1. CuLiRb2H4 (Fddd): r2SCAN conventional cell volume 1128 Å³, number of formula units Z 8
2. AgAt (Fm-3m): r2SCAN+rVV10 unit cell volume 240.7 Å³, number of formula units Z 4
3. GaIn4As5 (Cm): PBEsol conventional cell volume 544.2 Å³, number of formula units Z 2
4. LaIrSi3 (I4mm): r2SCAN volume of the unit cell 181.5 Å³, number of atoms in the cell 10
5. Mg2Sr2GeSi (P-6m2): r2SCAN cell volume (6 atoms) 161.9 Å³
6. AuCu2Y3 (P4/mmm): PET-OMat-S (machine-learned potential) unit cell volume 130.5 Å³, number of formula units Z 1
7. VNb4N5 (R-3m): LDA volume of the conventional unit cell (hexagonal axes, Z = 3) 298.3 Å³, volume per atom 9.945 Å³
8. ReNaSiN4 (I-4): PBE cell volume V 226.4 Å³, number of formula units Z 2
9. AlICl4 (C2/c): r2SCAN+D4 conventional cell volume 768.7 Å³, number of atoms in the cell 24, volume per atom 32.03 Å³
10. ZnPdPtSc (I-4m2): PBEsol unit-cell volume (8 atoms) 122.6 Å³
11. ZnAu3Ag2 (P4/mmm): optB86b-vdW unit-cell volume (6 atoms) 100.6 Å³
12. TiCu2 (P6/mmm): r2SCAN cell volume (3 atoms) 39.06 Å³